Simulation summary

## Ru<sub>3</sub>Co<sub>2</sub>Cu [P3m1]
r2SCAN results
density of states within about 0.4 eV of the Fermi level: 0.781 states/eV per atom
spin polarisation near the Fermi level: -27.40 %
largest spin moment on one atom: 1.922 μB

## MnGa<sub>2</sub>Se<sub>3</sub>S [P1]
HSE06 results
calculated least direct gap: 2.85 eV

## β-Al<sub>0.25</sub>Ga<sub>1.75</sub>O<sub>3</sub>/β-Al<sub>1.25</sub>Ga<sub>0.75</sub>O<sub>3</sub>, coherently strained to (010)-oriented β-Ga<sub>2</sub>O<sub>3</sub>
a dielectric-dependent hybrid + spin-orbit coupling results
remark: this method failed a lab check: barrier for holes
hole barrier from the first layer into the second: 0.111 eV

## Rb<sub>5</sub>AuO [C2/c]
r2SCAN results
nearest neighbours (Rb–O): 2.72 Å
nearest neighbours (Rb–Au): 3.51 Å

## Fe3Ni [P4/mmm]
r2SCAN results
log moment slope with log volume: 0.44
hydrostatic bulk modulus: 186 GPa

## CaFe31 [Fm-3m]
r2SCAN results
density: 7.55 g/cm³
energy above competing phases: 107 meV/atom
cohesive energy: 4.48 eV/atom
states at Fermi level: 0.75 per eV per atom

## UCu<sub>5</sub> [F-43m], neutral copper vacancy (VCu) (16-fold site), 24-site supercell
PBEsol results
remark: doubtful: the cells may be in different spin or electronic states, so their differences needn't come from the stated change
net spin moment of the cell: 6.328 μB

## Hg<sub>0.3125</sub>Zn<sub>0.1875</sub>Mg<sub>0.5</sub>S<sub>0.4375</sub>Se<sub>0.3125</sub>Te<sub>0.25</sub>/InP, coherently strained to (110)-oriented InP
HSE06 + spin-orbit coupling results
hole barrier from the first layer into the second: -0.332 eV
calculated first layer's gap: 1.727 eV
calculated second layer's gap: 1.384 eV

## CsYCr<sub>2</sub>O<sub>8</sub> [P-3m1]
r2SCAN results
distance to the next valence band: 0.04 eV

## Pb0.75Ni0.25S [Fm-3m], random alloy
r2SCAN+rVV10 results
remark: The cell didn't keep the structure that is given, since its atoms lie 0.40 Å (rms) from their sites, so its values are those of a distorted form
mean lengths of the given structures bonds (Pb–S): 2.98 Å
mean lengths of the given structures bonds (Ni–S): 2.73 Å

## LiBa2UTe5 [Cmc21]
r2SCAN+rVV10 results
electron mass (along a): 2.3 m_e
electron mass (along c): 2.8 m_e
electron mass (along b): 10 m_e

## Ti2TcO6 [P21/c]
r2SCAN results
magnetic moment: 0.00 μB per atom